First-principles data

CdCu$_2$S$_4$Ti (P$\bar{4}$2m, no. 111) by DFT (r2SCAN) → enthalpy of formation -0.80 eV per atom
H$_3$NaNi$_2$O$_{10}$S$_2$ (C2/m, no. 12) by r2SCAN+U → per-atom electron population of the occupied O(2p) states 5.0, normalized first moment of the occupied O 2p projected density of states about the VBM -3.73 eV
Ca$_9$F$_{14}$O$_2$ (P$\bar{3}$, no. 147), T/K = 300 by DFT (r2SCAN) → size of cubic forces relative to harmonic forces in per cent for classical thermal motion 18, four-phonon scattering as a percentage of all scattering of heat-carrying phonons 9, off-diagonal contribution to lattice thermal conductivity in percent 27
BiK$_3$Pu$_2$Se$_6$ (C2/m, no. 12) by r2SCAN+rVV10 → Pu–Se nearest-neighbor distance 2.94 Å, Bi–Se nearest-neighbor distance 2.96 Å, K–Se nearest-neighbor distance 3.28 Å
α-quartz silica, Li hopping between interstitial positions, q=+1 by DFT (r2SCAN) (remark: this method missed its lab check) → migration energy barrier in the [0 0 1] direction 0.14 eV
Mo3S4 (R-3), (01-12) surface, ending in S over S and Mo by DFT (r2SCAN) → specific surface energy 0.58 J m-2
CEuI$_2$N$_2$Sr (Cm, no. 8) by DFT (r2SCAN) → absolute value of the nuclear quadrupole coupling constant of europium 171 MHz, highest Eu NQR frequency 47.4 MHz, principal component of the electric field gradient at the carbon site -4.17 ×10²¹ V/m², EFG asymmetry parameter η at the C site 0.05
AgLa$_3$S$_7$Si (P6$_3$, no. 173), T/K = 300 by DFT (r2SCAN) → frequency at 50% cumulative lattice thermal conductivity 44 cm⁻¹, frequency at 90% cumulative lattice thermal conductivity 94 cm⁻¹
Al$_5$CuSe$_8$ (C2, no. 5), T/K = 600 by DFT (r2SCAN) → phonon thermal conductivity 2.9 W/m·K, lattice thermal conductivity κ$_{pure}$ of isotopically pure material 2.9 W/m·K, lattice thermal conductivity at a crystallite size of 100 nm 1.8 W/m·K, lattice thermal diffusivity (D$_{lat}$) 1.7 mm²/s, constant-volume volumetric heat capacity ρc_v 1.69 MJ/(m³ K), heat-capacity-weighted relative anharmonic linewidth (% of phonon frequency) 2.5
CHf$_2$O (I4$_1$/amd, no. 141) by DFT (LDA) → enthalpy of formation -2.02 eV per atom
C2H12N6O6S2Zn (Fdd2) by r2SCAN+rVV10 → energy above the convex hull 83 meV/atom, atomization energy per atom 4.05 eV per atom, D$_{calc}$ 1.91 g/cm3
V3Mo5 (P4/mmm), W substituting for V (site 1 of 2), 1 in 12 by PET-MAD-S 1.6 (machine-learned potential) → ΔE$_{sub}$ 0.30 eV
CrRaS$_2$ (P4/nmm, no. 129), collinear AFM, moments changing sign from one (100) plane to the next by v2-sregTM → net magnetization 0.00 μ_B/atom
AuCoF$_6$ (P$\bar{1}$, no. 2), 2D sheet, 3 monolayers by hybrid DFT (HSE06) → conduction band minimum below the vacuum level 6.97 eV
Al$_5$Ba$_2$Ga$_3$ (Ibam, no. 72) by DFT (r2SCAN) → plasma energy 3.38 eV, root-mean-square Fermi velocity 6.59 ×10⁵ m/s, ρ$_{0λ}$ product 30.2 ×10⁻¹⁶ Ω m², plasma frequency along the direction where it is lowest 2.02 eV, largest intraband plasma frequency 4.01 eV, figure of merit ρλ along the optimal transport axis 22.5 ×10⁻¹⁶ Ω m²
B$_4$CrNi$_2$ (Immm, no. 71) by DFT (r2SCAN) → net magnetization 0.00 μ_B/atom
LaIn3Bi2 (C2/c) by r2SCAN+rVV10 → hyperbolic bandwidth 0.00 eV, average interband dielectric loss factor ε″ over the 800–2500 nm band 67
wittichenite (BiCu$_3$S$_3$), Cu self-interstitial by hybrid DFT (HSE06) → transition level ε(+/0) measured from the VBM 1.25 eV, donor ionization energy (+/0) 0.46 eV
La2MgGa6 (P-3m1) by DFT (r2SCAN) → V/N 21.2 Å³ per atom
Ga2IBr (C2/m) by HSE06+D3 → smallest first-neighbour distance of bromine 2.561 Å, maximum first-shell bond length around bromine 2.561 Å
Cu$_2$In$_2$SSe$_3$ (C2, no. 5), substitutional Sn on the In site, under the most favorable growth conditions for the defect by r2SCAN with HSE06 band edges (remark: further charges may be stable) → defect formation energy E^f for a mid-gap Fermi level 0.24 eV
Mo$_2$B(001)/WO$_3$(001) interface by r2SCAN+rVV10 with HSE06 band edges (remark: this method failed a lab check: a barrier's change between two metals on one substrate) → Φ$_{Bn}$ -0.84 eV, Φ$_{Bp}$ 2.50 eV
In2S3 (Imm2), (100) surface, 11.8 Å film by hybrid DFT (HSE06) → calculated E$_{gap}$ 2.82 eV [measured: bulk In2S3 (I41/amd): band gap 2.1 eV]
AgAuSr$_2$ (Pmc2$_1$, no. 26) by DFT (r2SCAN) → per-atom electron population of the occupied Ag(4d) states 9.9, E$_F$-referenced center of mass of the occupied Ag 4d partial DOS -5.09 eV, per-atom electron population of the occupied Au(5d) states 9.9, E$_F$-referenced center of mass of the occupied Au 5d partial DOS -4.61 eV
In3Se4 (Fd-3m) by DFT (r2SCAN) → shear modulus G 11 GPa, elastic modulus 31 GPa
K2SiAs2 (Ibam) by hybrid DFT (HSE06) → calculated lowest direct bandgap 2.09 eV
CuN4H12I4 (C2/m) by hybrid DFT (HSE06) → calculated lowest direct bandgap 2.47 eV, calculated band gap with SOC 2.35 eV
Pm-3m NiAl(110) on P42/mnm TiO2(100) by r2SCAN+rVV10 (remark: this method failed a lab check: work of separation) → ideal work of separation 0.917 J m-2
ferroelectric orthorhombic zirconia, substitutional As on the O site, Wyckoff position 4a (0.13, 0.43, 0.36) by r2SCAN with HSE06 band edges (remark: further charges may be stable) → zero-phonon line (ZPL) for hole capture at q = -1 3.24 eV, lattice relaxation energy for hole capture by the -1 charge state 0.81 eV, ⟨ħω⟩ (h⁺ capture, initial q = -1) 58 meV, lower-bound estimate of the Huang–Rhys parameter S for hole trapping in charge state -1 14.0, classical barrier for nonradiative hole capture in charge state -1 1.81 eV, PL peak position for radiative hole capture by the -1 charge state 2.42 eV
CGeSn$_8$ (R3m, no. 160) by BEEF-vdW → N(E) within ~0.2 eV of E$_F$ 0.220 states/eV per atom
Au$_2$Rb$_3$Sb$_2$Tl (Pm, no. 6) by r2SCAN+rVV10 → energy above the convex hull 42 meV/atom, atomization energy per atom 2.69 eV per atom, D$_{calc}$ 6.61 g/cm3, formation energy with SOC -0.420 eV per atom
Cs$_3$NpSc$_3$Se$_8$ (R$\bar{3}$m, no. 166) by r2SCAN+rVV10 → V/N 30.9 Å³ per atom